First-principles data

According to DFT-r2SCAN, rhombohedral NaCa$_3$RhO$_6$ (space group R$\bar{3}$c) has an E(VB) − E(VB−1) in the spin channel of the valence-band maximum of 0.00 eV. At the DFT-r2SCAN level, orthorhombic CaZnNp$_2$O$_8$ (space group Cmmm) shows an E(VB) − E(VB−1) in the spin channel of the valence-band maximum of 0.00 eV. According to DFT-r2SCAN, cubic ZnNpF$_6$ (space group Fm$\bar{3}$m) has an E(VB) − E(VB−1) in the spin channel of the valence-band maximum of 0.00 eV and a magnitude of the VBM offset between spin channels of 2.18 eV. At the DFT-r2SCAN level, triclinic Pm$_6$CrSi$_2$S$_{14}$ (space group P1) shows an E(VB) − E(VB−1) in the spin channel of the valence-band maximum of 1.21 eV. According to DFT-r2SCAN, monoclinic AgMg$_3$(CO$_3$)$_4$ (space group C2) has an E(VB) − E(VB−1) in the spin channel of the valence-band maximum of 0.02 eV. According to r2SCAN+U, double perovskite Ca₂CoWO₆ has an E(VB) − E(VB−1) in the spin channel of the valence-band maximum of 0.00 eV. At the r2SCAN+rVV10 level, monoclinic ReBr$_2$Cl$_2$ (space group C2/m) shows an E(VB) − E(VB−1) in the spin channel of the valence-band maximum of 0.00 eV. At the r2SCAN+U level, monoclinic MgMn$_4$O$_8$ (space group Pm) shows an E(VB) − E(VB−1) in the spin channel of the valence-band maximum of 0.06 eV. According to r2SCAN+rVV10, triclinic C$_{18}$H$_{12}$O$_{14}$Yb$_2$ (space group P$\bar{1}$) has an E(VB) − E(VB−1) in the spin channel of the valence-band maximum of 0.17 eV. According to r2SCAN+U+rVV10, rhombohedral Cs$_3$Rb$_3$MnCl$_8$ (space group R$\bar{3}$m) has an E(VB) − E(VB−1) in the spin channel of the valence-band maximum of 0.00 eV and a magnitude of the VBM offset between spin channels of 0.85 eV. At the r2SCAN+rVV10 level, Cs2NpS2Cl2 (space group I4/mmm) shows an E(VB) − E(VB−1) in the spin channel of the valence-band maximum of 0.19 eV.